Formula; Symmetry; Method; Energy of formation [eV per atom]
Mg4SeTe3; I-42m; PBEsol; -0.91
Cs3Pd2Br7; I4/mmm, no. 139; r2SCAN+rVV10; -1.27